DFT results

* In2S3 [Cm]: GGA-PBEsol electron effective mass 0.24 m_e
* CoNb2O6 [Pbcn]: r2SCAN+U magnetization M 0.33 μB per atom
* 3R beta-CuSCN [R3m], As on S's site: r2SCAN with HSE06 band edges (-/0) defect level above the top of the valence band 1.24 eV, (-/0) defect level below the bottom of the conduction band 2.18 eV
* monoclinic Cs₂Ag(CO₃)₂ [C2/m]: r²SCAN magnetization M 0.00 μB per atom
* rhombohedral MgRh₂Bi₄ [R3̄m]: r2SCAN+rVV10 ρλ along the worst axis 35.3 ×10⁻¹⁶ Ω m²
* Ni6AlGe [Fm-3m]: r²SCAN calculated band gap 0.00 eV
* CdS [R3m]: r²SCAN r2SCAN gap without SOC 1.65 eV; vs experiment: CdS (P63mc): band gap = 2.42 eV (bulk)
* orthorhombic Cu₂SnS₃ (dicopper tin trisulfide) [Imm2]: GGA-PBEsol softest optical mode frequency at q = 0 (negative if unstable) 65.20 1/cm, lattice thermal conductivity at room temperature, averaged over x, y and z 9.014 W/m-K, mean κ_lat of the monoisotopic crystal at room temperature 9.147 W/m-K; vs experiment: Cu2SnS3 (phase not stated): thermal conductivity = 2.8 W/(m K) (polycrystal, 298 K)
* Ti (0001) in contact with NiSi (011): r2SCAN+rVV10 interface distance d_int 1.46 angstrom
* orthorhombic K₃P₁₁ [Pbcn]: r2SCAN+rVV10 electron effective mass 1.30 m_e
* tetragonal LaAcO₂Se [I4mm]: r2SCAN+SOC magnitude of the valence-band spin splitting 0.00 meV, spin splitting ΔCB 1 meV, coefficient α of the linear-in-k spin splitting in the conduction band 0.11 eV Å
* La3CoGa2O9 [P-3m1]: HSE calculated band gap 4.11 eV
* ν-samarium orthoborate, substitutional N on the O site, most favourable growth environment for this defect, position 2i, (x, y, z) = (0.38, 0.83, 0.8): r2SCAN with HSE06 band edges E_form at the VBM (q = +1) 1.52 eV, E_form at the VBM (q = 0) 2.50 eV, E_form at the VBM (q = -1) 4.91 eV
* orthorhombic Ba₂CuZrSe₅ [Cmc2₁]: r2SCAN+rVV10 Ba 5d projected DOS at the Fermi level (states/eV per Ba atom) 0.052, Cu 3d projected DOS at the Fermi level (states/eV per Cu atom) 0.82, Zr 4d projected DOS at the Fermi level (states/eV per Zr atom) 0.15, Se 4p projected DOS at the Fermi level (states/eV per Se atom) 0.52
* trigonal SbBP₂ [P3m1]: GGA-PBEsol softest optical mode frequency at q = 0 (negative if unstable) -35.98 1/cm
* tetragonal SrZnO₂ (strontium zincate) [P4/mmm]: HSE (remark: doubtful: it includes the strain energy of another functional's geometry) formation energy from the elements -1.98 eV/atom
* ZrNb2C2 [R-3m], spin-orbit: if heavy: r2SCAN with the coupling to phonons linear specific heat coefficient γel (r2SCAN, incl. any SOC correction) 3.28 mJ/(mol K²)
* P63/m AcBr3(10-11) on R-3m KLuS2(10-14): r2SCAN+rVV10 with HSE06 band edges VBO (film relative to the substrate) -1.69 eV, CBO (film relative to the substrate) -0.04 eV
* amorphous Si₂₁Sr₁₅.₆Al₂.₃O₆₁.₁: r2SCAN with HSE06's shift (remark: a learned potential made the glass) calculated E_Tauc 6.170 eV, n (λ = 633 nm) 1.627
* Lu2Sc2S4BrCl3 [Fmm2]: r2SCAN+D3(BJ) (remark: doubtful) directionally averaged hole effective mass (harmonic mean) 0.678 m_e
* Mg6RhAg5 [Immm]: r²SCAN Vzz(Rh) 0.93 ×10²¹ V/m², asymmetry parameter of the electric field gradient at Rh 0.67
* monoclinic TiPtTe₄ [P2/m]: vdW-DF2 average volume per atom 31.5 Å3/atom
* tetragonal GaTaO₄ (gallium orthotantalate) [I4₁md]: PET-OMAD-S (machine-learned potential) (remark: without LO-TO splitting) highest phonon wavenumber at q = 0 (without LO–TO splitting) 839 1/cm
* tetragonal IrPtNi₂Al₄ [I4mm], ε_[110] = +3%, uniaxial: HSE density of states N(E) averaged over approximately EF ± 0.2 eV 0.295 states/eV per atom